Computed values

We ran r2SCAN on Y3ZnN [Pm-3m] and found that its cell volume V (5 atoms) is 108.1 Å³.